First-principles data

tetragonal SrPbZn2Cl8 (I-4) by PBEsol (remark: doubtful) -> m_h* (harmonic average over directions) 1.248 m₀
tetragonal TiSi3C4 (P-4m2) by PBEsol -> m_h* (harmonic average over directions) 0.653 m₀, VRH shear modulus G 94.66 GPa, Young's modulus (Voigt–Reuss–Hill average) 246.0 GPa, C11 430.1 GPa, C12 42.06 GPa
MgSnO3 (P4mm) by PBEsol (remark: doubtful) -> m_h* (harmonic average over directions) 2.430 m₀
BaSrAuBi (F-43m) by WC -> m_h* (harmonic average over directions) 0.263 m₀
orthorhombic AgCuHfSe3 (Cmcm) by r2SCAN -> m_h* (harmonic average over directions) 0.441 m₀
rhombohedral HgAlN3O6 (R3) by PBEsol -> m_h* (harmonic average over directions) 4.153 m₀
BaSrBi4O12 (C2/m), -1.6% biaxial strain in the (001) plane by PBEsol (remark: doubtful) -> m_h* (harmonic average over directions) 3.928 m₀
monoclinic C10H8I2N2Pt (C2/c), pressurized to 1 GPa by HSE06+D3 (remark: doubtful) -> m_h* (harmonic average over directions) 2.611 m₀
triclinic C34H44 (P-1) by HISS (remark: doubtful) -> m_h* (harmonic average over directions) 7.180 m₀
bromoform (CHBr3) (P63), pressurized to 2 GPa by HSE06+D3 (remark: doubtful) -> m_h* (harmonic average over directions) 1.088 m₀
Cd3Be2STe4 (Cm), +3% shear strain between [010] and [100] by r2SCAN (remark: doubtful) -> m_h* (harmonic average over directions) 0.322 m₀
Cd3Pb3Se2Te4 (Cm) by r2SCAN -> m_h* (harmonic average over directions) 0.801 m₀